Calculations on orthorhombic Mg3HgO4 in Cmmm with SevenNet-l3i5 (machine-learned potential) yield a heat of formation of -1.93 eV per atom.
With HSE06 hybrid DFT, we obtain for orthorhombic Sr6ZnIn in Cmmm (remark: doubtful: it includes the strain energy of another functional's geometry) a heat of formation of -0.16 eV per atom.